{"formula": "CeCdN₂", "sg": "R3̄m", "xc": "DFT-r2SCAN", "density [g/cm3]": 6.38, "energy above the lowest-energy combination of other phases [meV atom⁻¹]": 176, "atomisation energy per atom [eV/atom]": 4.41}
{"formula": "LiGeP", "sg": "P63mc", "xc": "rev-vdW-DF2", "density [g/cm3]": 3.23}
{"formula": "Re2B", "sg": "P-3m1", "xc": "r²SCANh", "density [g/cm3]": 17.78}
{"formula": "LiMgRuGa", "sg": "F4̄3m", "xc": "DFT-PBE", "density [g/cm3]": 5.70, "energy above the lowest-energy combination of other phases [meV atom⁻¹]": 8, "atomisation energy per atom [eV/atom]": 3.35, "electronic density of states at the Fermi level N(EF) [per eV per atom]": 0.41}
{"formula": "K₂Mn₅Sb₄", "sg": "P4̄m2", "xc": "DFT-r2SCAN", "density [g/cm3]": 4.58, "energy above the lowest-energy combination of other phases [meV atom⁻¹]": 36, "atomisation energy per atom [eV/atom]": 2.91}
{"formula": "CsUVO₆", "sg": "Pbcm", "xc": "DFT-r2SCAN", "density [g/cm3]": 5.16, "energy above the lowest-energy combination of other phases [meV atom⁻¹]": 69, "atomisation energy per atom [eV/atom]": 5.97, "expt.": "CsUVO6 (margaritasite, P21/c): density = 5.51 g/cm³"}
{"formula": "Na₁₂MgTe₃F₈", "sg": "I4̄3m", "xc": "DFT-r2SCAN", "density [g/cm3]": 3.18, "energy above the lowest-energy combination of other phases [meV atom⁻¹]": 56, "atomisation energy per atom [eV/atom]": 3.52}
{"formula": "KHSe", "sg": "P4mm", "xc": "r²SCAN+rVV10", "density [g/cm3]": 2.86, "atomisation energy per atom [eV/atom]": 2.76}
{"formula": "DyFe15O24", "sg": "R3m", "xc": "r²SCAN+U", "density [g/cm3]": 5.16}
{"formula": "VSb", "sg": "Cmcm", "xc": "r²SCAN+rVV10", "density [g/cm3]": 6.91, "energy above the lowest-energy combination of other phases [meV atom⁻¹]": -10, "atomisation energy per atom [eV/atom]": 4.14, "electronic density of states at the Fermi level N(EF) [per eV per atom]": 0.19}
{"formula": "LaNi₄Zn", "sg": "P6̄m2", "xc": "DFT-r2SCAN", "density [g/cm3]": 8.36, "energy above the lowest-energy combination of other phases [meV atom⁻¹]": 18, "atomisation energy per atom [eV/atom]": 4.29, "electronic density of states at the Fermi level N(EF) [per eV per atom]": 0.67}
{"formula": "RbTlGeTe₄", "sg": "I4̄", "xc": "DFT-r2SCAN", "density [g/cm3]": 5.06, "energy above the lowest-energy combination of other phases [meV atom⁻¹]": 67, "atomisation energy per atom [eV/atom]": 2.65}
{"formula": "ZrNbCN", "sg": "I4₁md", "xc": "DFT-PBEsol", "density [g/cm3]": 7.599, "average nearest-neighbor distance [Å]": 2.221, "cell parameter a [Å]": 4.506, "length of lattice vector c [Å]": 9.047, "average distance from the Zr site to its 6 nearest neighbors [Å]": 2.260}
{"formula": "K₃NiOTe", "sg": "P2₁", "xc": "DFT-r2SCAN", "density [g/cm3]": 2.93, "atomisation energy per atom [eV/atom]": 3.18}
{"formula": "IrS₂", "sg": "C2/m", "xc": "DFT-r2SCAN", "density [g/cm3]": 7.56, "energy above the lowest-energy combination of other phases [meV atom⁻¹]": 47, "atomisation energy per atom [eV/atom]": 4.82, "electronic density of states at the Fermi level N(EF) [per eV per atom]": 0.31, "expt.": "IrS2 (Pnma): density = 8.43 g/cm³ (298 K), cohesive energy = 4.77 eV per atom"}
{"formula": "K₂NaCuF₆ elpasolite", "xc": "DFT-r2SCAN", "density [g/cm3]": 3.37, "energy above the lowest-energy combination of other phases [meV atom⁻¹]": -45, "atomisation energy per atom [eV/atom]": 3.80}
{"formula": "NaZn4SbTe3", "sg": "P63mc", "xc": "DFT-r2SCAN", "density [g/cm3]": 5.36, "energy above the lowest-energy combination of other phases [meV atom⁻¹]": 42, "atomisation energy per atom [eV/atom]": 2.29}
{"formula": "Hf₂Nb₂BC₃", "sg": "P4/mmm", "xc": "DFT-r2SCAN", "density [g/cm3]": 10.14, "energy above the lowest-energy combination of other phases [meV atom⁻¹]": 74, "atomisation energy per atom [eV/atom]": 7.68, "electronic density of states at the Fermi level N(EF) [per eV per atom]": 0.23}
{"formula": "W5Si3-type V₅Si₃", "xc": "DFT-r2SCAN", "density [g/cm3]": 5.48, "energy above the lowest-energy combination of other phases [meV atom⁻¹]": -74, "atomisation energy per atom [eV/atom]": 5.29, "electronic density of states at the Fermi level N(EF) [per eV per atom]": 0.58, "expt.": "density = 5.27 g/cm³"}
{"formula": "HgI₂", "sg": "Pna2₁", "xc": "r²SCAN+D4", "density [g/cm3]": 6.06, "energy above the lowest-energy combination of other phases [meV atom⁻¹]": 6, "expt.": "HgI2 (α, tetragonal, P42/nmc): density = 6.4 g/cm³"}
{"formula": "K₂Na₂PdH₄", "sg": "I4mm", "xc": "r²SCAN+rVV10", "density [g/cm3]": 2.46, "energy above the lowest-energy combination of other phases [meV atom⁻¹]": 40, "atomisation energy per atom [eV/atom]": 2.26}
{"formula": "Li₄SrCaSi₂", "sg": "R3̄m", "xc": "r²SCAN+rVV10", "density [g/cm3]": 2.36, "atomisation energy per atom [eV/atom]": 2.88, "electronic density of states at the Fermi level N(EF) [per eV per atom]": 0.011}
{"formula": "NaZn₃AlS₅", "sg": "Cmc2₁", "xc": "r²SCAN+rVV10", "density [g/cm3]": 3.26, "energy above the lowest-energy combination of other phases [meV atom⁻¹]": 29, "atomisation energy per atom [eV/atom]": 3.64}
{"formula": "KTbTe2", "sg": "R-3m", "xc": "r²SCAN+rVV10", "density [g/cm3]": 5.35, "energy above the lowest-energy combination of other phases [meV atom⁻¹]": -160}
{"formula": "K₂MoBr₆", "sg": "I4/m", "xc": "r²SCAN+U", "density [g/cm3]": 3.78, "energy above the lowest-energy combination of other phases [meV atom⁻¹]": 1}
{"formula": "EuHg₂", "sg": "P6/mmm", "xc": "DFT-r2SCAN", "density [g/cm3]": 11.53, "energy above the lowest-energy combination of other phases [meV atom⁻¹]": -29, "atomisation energy per atom [eV/atom]": 1.59, "electronic density of states at the Fermi level N(EF) [per eV per atom]": 0.77}
{"formula": "Ba₃Mn₂Cd₄Sb₆", "sg": "I4/mmm", "xc": "r²SCAN+rVV10", "density [g/cm3]": 6.38, "energy above the lowest-energy combination of other phases [meV atom⁻¹]": 34, "atomisation energy per atom [eV/atom]": 3.05}
{"formula": "Rb₂NiPdF₆", "sg": "P4/mmm", "xc": "r²SCAN+U", "density [g/cm3]": 5.07, "energy above the lowest-energy combination of other phases [meV atom⁻¹]": 11}
{"formula": "K₃PS₄", "sg": "I4̄3m", "xc": "DFT-r2SCAN", "density [g/cm3]": 2.08, "energy above the lowest-energy combination of other phases [meV atom⁻¹]": 43, "atomisation energy per atom [eV/atom]": 3.36}
{"formula": "HgAs₂O₆", "sg": "P3̄1m", "xc": "DFT-r2SCAN", "density [g/cm3]": 7.16, "energy above the lowest-energy combination of other phases [meV atom⁻¹]": -55, "atomisation energy per atom [eV/atom]": 3.72}
{"formula": "SrAlBO4", "sg": "I-4", "xc": "DFT-r2SCAN", "density [g/cm3]": 3.68, "atomisation energy per atom [eV/atom]": 6.26}
{"formula": "K₂CuF₄", "sg": "P2₁/c", "xc": "DFT-r2SCAN", "density [g/cm3]": 3.21, "energy above the lowest-energy combination of other phases [meV atom⁻¹]": 33, "atomisation energy per atom [eV/atom]": 3.83, "expt.": "K2CuF4 (I4/mmm): density = 3.29 g/cm³"}